DFT results

According to r2SCAN+rVV10, β-CsBiS2 has an isochoric heat capacity (50 K) of 50.8 J/(mol K), an isochoric heat capacity (100 K) of 74.0 J/(mol K), an isochoric heat capacity (200 K) of 90.8 J/(mol K), an isochoric heat capacity (298 K) of 95.2 J/(mol K), an isochoric heat capacity (600 K) of 98.8 J/(mol K) and an isochoric heat capacity (1000 K) of 99.2 J/(mol K).
At the r2SCAN+U level, CoCrWO6 (space group P42nm, no. 102) shows an isochoric heat capacity (50 K) of 12.6 J/(mol K), an isochoric heat capacity (100 K) of 47.7 J/(mol K), an isochoric heat capacity (200 K) of 117.0 J/(mol K), an isochoric heat capacity (298 K) of 158.4 J/(mol K), an isochoric heat capacity (600 K) of 203.4 J/(mol K) and an isochoric heat capacity (1000 K) of 216.0 J/(mol K).
According to DFT (r2SCAN), InGa2AlO6 (space group C2/c, no. 15) has an isochoric heat capacity (50 K) of 20 J/(mol K), an isochoric heat capacity (100 K) of 64 J/(mol K), an isochoric heat capacity (200 K) of 137 J/(mol K), an isochoric heat capacity (298 K) of 181 J/(mol K), an isochoric heat capacity (600 K) of 228 J/(mol K) and an isochoric heat capacity (1000 K) of 241 J/(mol K).
At the DFT (r2SCAN) level, PrCd3P3 (space group P63/mmc, no. 194) shows an isochoric heat capacity (50 K) of 67.2 J/(mol K), an isochoric heat capacity (100 K) of 113.4 J/(mol K), an isochoric heat capacity (200 K) of 151.9 J/(mol K), an isochoric heat capacity (298 K) of 163.1 J/(mol K), an isochoric heat capacity (600 K) of 171.5 J/(mol K) and an isochoric heat capacity (1000 K) of 173.6 J/(mol K).
According to DFT (r2SCAN), Na2LiAlP2 (space group Cmce, no. 64) has an isochoric heat capacity (50 K) of 24.0 J/(mol K), an isochoric heat capacity (100 K) of 67.8 J/(mol K), an isochoric heat capacity (200 K) of 114.6 J/(mol K), an isochoric heat capacity (298 K) of 131.4 J/(mol K), an isochoric heat capacity (600 K) of 144.6 J/(mol K) and an isochoric heat capacity (1000 K) of 147.6 J/(mol K).
According to DFT (r2SCAN), NiCu7 (space group Fm-3m, no. 225) has an isochoric heat capacity (50 K) of 40.8 J/(mol K), an isochoric heat capacity (100 K) of 118.4 J/(mol K), an isochoric heat capacity (200 K) of 172.8 J/(mol K), an isochoric heat capacity (298 K) of 186.4 J/(mol K), an isochoric heat capacity (600 K) of 196.0 J/(mol K) and an isochoric heat capacity (1000 K) of 198.4 J/(mol K).
At the r2SCAN+U level, chromium(II) fluoride (CrF2) (space group P21/c, no. 14) shows an isochoric heat capacity (50 K) of 13.5 J/(mol K), an isochoric heat capacity (100 K) of 32.7 J/(mol K), an isochoric heat capacity (200 K) of 54.3 J/(mol K), an isochoric heat capacity (298 K) of 63.6 J/(mol K), an isochoric heat capacity (600 K) of 71.7 J/(mol K) and an isochoric heat capacity (1000 K) of 73.5 J/(mol K). In experiments on CrF2 (P21/c), the heat capacity is 64.8 J/(mol K).
At the DFT (r2SCAN) level, Li2TaO3 (space group C2/m) shows an isochoric heat capacity (50 K) of 13.2 J/(mol K), an isochoric heat capacity (100 K) of 41.4 J/(mol K), an isochoric heat capacity (200 K) of 90.0 J/(mol K), an isochoric heat capacity (298 K) of 115.2 J/(mol K), an isochoric heat capacity (600 K) of 139.2 J/(mol K) and an isochoric heat capacity (1000 K) of 145.8 J/(mol K).
According to DFT (r2SCAN), NbCoGe (space group Pnma, no. 62) has an isochoric heat capacity (50 K) of 12.6 J/(mol K), an isochoric heat capacity (100 K) of 38.7 J/(mol K), an isochoric heat capacity (200 K) of 61.8 J/(mol K), an isochoric heat capacity (298 K) of 68.4 J/(mol K), an isochoric heat capacity (600 K) of 73.2 J/(mol K) and an isochoric heat capacity (1000 K) of 74.1 J/(mol K).
At the r2SCAN+rVV10 level, BaSrAgBi (space group F-43m) shows an isochoric heat capacity (50 K) of 71.2 J/(mol K), an isochoric heat capacity (100 K) of 90.8 J/(mol K), an isochoric heat capacity (200 K) of 97.6 J/(mol K), an isochoric heat capacity (298 K) of 98.8 J/(mol K), an isochoric heat capacity (600 K) of 99.6 J/(mol K) and an isochoric heat capacity (1000 K) of 99.6 J/(mol K).
At the DFT (r2SCAN) level, PdBe5 (space group F-43m) shows an isochoric heat capacity (50 K) of 6.6 J/(mol K), an isochoric heat capacity (100 K) of 27.0 J/(mol K), an isochoric heat capacity (200 K) of 73.2 J/(mol K), an isochoric heat capacity (298 K) of 102.0 J/(mol K), an isochoric heat capacity (600 K) of 134.4 J/(mol K) and an isochoric heat capacity (1000 K) of 144.0 J/(mol K).
According to DFT (r2SCAN), Ti3Zn3O (space group Fd-3m, no. 227) has an isochoric heat capacity (50 K) of 27.3 J/(mol K), an isochoric heat capacity (100 K) of 84.0 J/(mol K), an isochoric heat capacity (200 K) of 137.2 J/(mol K), an isochoric heat capacity (298 K) of 155.4 J/(mol K), an isochoric heat capacity (600 K) of 169.4 J/(mol K) and an isochoric heat capacity (1000 K) of 172.9 J/(mol K).
At the r2SCAN+rVV10 level, CaSn4Te5 (space group Immm, no. 71) shows an isochoric heat capacity (50 K) of 155 J/(mol K), an isochoric heat capacity (100 K) of 217 J/(mol K), an isochoric heat capacity (200 K) of 240 J/(mol K), an isochoric heat capacity (298 K) of 245 J/(mol K), an isochoric heat capacity (600 K) of 248 J/(mol K) and an isochoric heat capacity (1000 K) of 249 J/(mol K).
At the DFT (r2SCAN) level, PrY3S6 (space group P21/m, no. 11) shows an isochoric heat capacity (50 K) of 55 J/(mol K), an isochoric heat capacity (100 K) of 139 J/(mol K), an isochoric heat capacity (200 K) of 210 J/(mol K), an isochoric heat capacity (298 K) of 230 J/(mol K), an isochoric heat capacity (600 K) of 244 J/(mol K) and an isochoric heat capacity (1000 K) of 248 J/(mol K).
At the DFT (r2SCAN) level, Mg2OSe (space group Pmmn, no. 59) shows an isochoric heat capacity (50 K) of 14.0 J/(mol K), an isochoric heat capacity (100 K) of 40.0 J/(mol K), an isochoric heat capacity (200 K) of 71.2 J/(mol K), an isochoric heat capacity (298 K) of 84.0 J/(mol K), an isochoric heat capacity (600 K) of 95.2 J/(mol K) and an isochoric heat capacity (1000 K) of 98.0 J/(mol K).
At the r2SCAN+U level, LaCo3Cr4O12 (space group Im-3) shows an isochoric heat capacity (50 K) of 28 J/(mol K), an isochoric heat capacity (100 K) of 114 J/(mol K), an isochoric heat capacity (200 K) of 274 J/(mol K), an isochoric heat capacity (298 K) of 366 J/(mol K), an isochoric heat capacity (600 K) of 458 J/(mol K) and an isochoric heat capacity (1000 K) of 484 J/(mol K).
According to DFT (r2SCAN), K3NpO4 (space group P2/c, no. 13) has an isochoric heat capacity (50 K) of 45.6 J/(mol K), an isochoric heat capacity (100 K) of 96.8 J/(mol K), an isochoric heat capacity (200 K) of 152.8 J/(mol K), an isochoric heat capacity (298 K) of 174.4 J/(mol K), an isochoric heat capacity (600 K) of 192.0 J/(mol K) and an isochoric heat capacity (1000 K) of 196.8 J/(mol K).
According to r2SCAN+U, MnIn2F6 (space group P-1, no. 2) has an isochoric heat capacity (50 K) of 48.6 J/(mol K), an isochoric heat capacity (100 K) of 111.6 J/(mol K), an isochoric heat capacity (200 K) of 176.4 J/(mol K), an isochoric heat capacity (298 K) of 199.8 J/(mol K), an isochoric heat capacity (600 K) of 217.8 J/(mol K) and an isochoric heat capacity (1000 K) of 222.3 J/(mol K).
According to r2SCAN+U, A-site-ordered perovskite YCu3Co4O12 has an isochoric heat capacity (50 K) of 22 J/(mol K), an isochoric heat capacity (100 K) of 106 J/(mol K), an isochoric heat capacity (200 K) of 258 J/(mol K), an isochoric heat capacity (298 K) of 350 J/(mol K), an isochoric heat capacity (600 K) of 452 J/(mol K) and an isochoric heat capacity (1000 K) of 480 J/(mol K).
According to DFT (r2SCAN), KGaPH (space group P3m1, no. 156) has an isochoric heat capacity (50 K) of 23.6 J/(mol K), an isochoric heat capacity (100 K) of 46.0 J/(mol K), an isochoric heat capacity (200 K) of 65.6 J/(mol K), an isochoric heat capacity (298 K) of 75.2 J/(mol K), an isochoric heat capacity (600 K) of 88.8 J/(mol K) and an isochoric heat capacity (1000 K) of 94.8 J/(mol K).
At the r2SCAN+U level, LaV(PO4)2 (space group C2, no. 5) shows an isochoric heat capacity (50 K) of 31 J/(mol K), an isochoric heat capacity (100 K) of 82 J/(mol K), an isochoric heat capacity (200 K) of 152 J/(mol K), an isochoric heat capacity (298 K) of 197 J/(mol K), an isochoric heat capacity (600 K) of 259 J/(mol K) and an isochoric heat capacity (1000 K) of 283 J/(mol K).
At the r2SCAN+U level, Co2AlO4 (space group Imma, no. 74) shows an isochoric heat capacity (50 K) of 7.0 J/(mol K), an isochoric heat capacity (100 K) of 30.8 J/(mol K), an isochoric heat capacity (200 K) of 84.0 J/(mol K), an isochoric heat capacity (298 K) of 119.7 J/(mol K), an isochoric heat capacity (600 K) of 157.5 J/(mol K) and an isochoric heat capacity (1000 K) of 168.0 J/(mol K).
At the r2SCAN+rVV10 level, Ba3In2P4 (space group C2/c) shows an isochoric heat capacity (50 K) of 86.4 J/(mol K), an isochoric heat capacity (100 K) of 151.2 J/(mol K), an isochoric heat capacity (200 K) of 198.0 J/(mol K), an isochoric heat capacity (298 K) of 211.5 J/(mol K), an isochoric heat capacity (600 K) of 221.4 J/(mol K) and an isochoric heat capacity (1000 K) of 223.2 J/(mol K).
At the r2SCAN+U level, CaTi2O4-type magnesium chromite (MgCr2O4) shows an isochoric heat capacity (50 K) of 7.7 J/(mol K), an isochoric heat capacity (100 K) of 35.0 J/(mol K), an isochoric heat capacity (200 K) of 92.4 J/(mol K), an isochoric heat capacity (298 K) of 126.0 J/(mol K), an isochoric heat capacity (600 K) of 159.6 J/(mol K) and an isochoric heat capacity (1000 K) of 169.4 J/(mol K). In experiments on MgCr2O4 (Fd-3m), the heat capacity is 30.32 cal/(mol K) (298 K).